Simulation summary

Calculations on Na2BaCeBr8 (P2/m, no. 10) with r2SCAN+rVV10 yield a quadrupole coupling size (Ba) of 73.9 MHz and a highest NQR line (Ba) of 39.4 MHz. Calculations on Sr2GeBr6 (P2_1/c, no. 14) with r2SCAN+rVV10 yield a quadrupole coupling size (Ge) of 9.24 MHz and a highest NQR line (Ge) of 1.43 MHz.